Computed values

Compound, Space group, Theory, Result, observed
tetragonal YFeAl5, "P4/mmm, No. 123", r2SCAN + spin-orbit coupling, anisotropy constant K -0.20 MJ/m³; anisotropy energy E_ani -0.15 meV per magnetic atom, -
monoclinic Pd2CrTe6, "C2/m, No. 12", r2SCAN + spin-orbit coupling, anisotropy constant K 0.39 MJ/m³; spin magnetisation 0.13 T, -
tetragonal YFeRhGe2, "I-4m2, No. 119", r2SCAN + spin-orbit coupling, anisotropy constant K 0.077 MJ/m³, -
orthorhombic Ni14IrGa, "Amm2, No. 38", r2SCAN + spin-orbit coupling, anisotropy constant K 1.08 MJ/m³; anisotropy energy E_ani 0.079 meV per magnetic atom; μ₀H_K 4.1 T; dimensionless magnetic hardness (κ) 1.74; theoretical maximum energy product 89 kJ/m³; spin magnetisation 0.67 T, -
orthorhombic Hf4MnCo3, "Pmmm, No. 47", r2SCAN + spin-orbit coupling, anisotropy constant K 0.20 MJ/m³; anisotropy energy E_ani 0.054 meV per magnetic atom; spin magnetisation 0.22 T, -
tetragonal MnPd4Au3, "I4/mmm, No. 139", r2SCAN + spin-orbit coupling, anisotropy constant K -0.23 MJ/m³; spin magnetisation 0.44 T, -
hcp Co, P63/mmc, r2SCAN + spin-orbit coupling, anisotropy constant K 0.58 MJ/m³; anisotropy energy E_ani 0.038 meV per magnetic atom; dimensionless magnetic hardness (κ) 0.45; theoretical maximum energy product 693 kJ/m³; spin magnetisation 1.90 T, "magnetic anisotropy constant = 0.4 MJ/m³ (hcp, bulk), saturation magnetisation = 1.797 T (0 K)"
tetragonal NbFe5Al4, "P4/mmm, No. 123", r2SCAN + spin-orbit coupling, anisotropy constant K 0.66 MJ/m³; anisotropy energy E_ani 0.11 meV per magnetic atom, -
rhombohedral Li3Cr3SiO8, "R-3m, No. 166", r2SCAN + spin-orbit coupling, anisotropy constant K 0.24 MJ/m³; anisotropy energy E_ani 0.067 meV per magnetic atom, -
tetragonal VPt6Sb, "P4/mmm, No. 123", r2SCAN + spin-orbit coupling, anisotropy constant K 3.48 MJ/m³; anisotropy energy E_ani 2.7 meV per magnetic atom; spin magnetisation 0.19 T, -
hexagonal Hf2V3Fe, "P63/mmc, No. 194", r2SCAN + spin-orbit coupling, anisotropy constant K -3.49 MJ/m³; anisotropy energy E_ani -0.51 meV per magnetic atom, -
orthorhombic Ni2Ir, "Cmcm, No. 63", r2SCAN + spin-orbit coupling, anisotropy constant K 9.31 MJ/m³; anisotropy energy E_ani 0.69 meV per magnetic atom; μ₀H_K 37 T; dimensionless magnetic hardness (κ) 5.36; theoretical maximum energy product 81 kJ/m³; spin magnetisation 0.64 T, -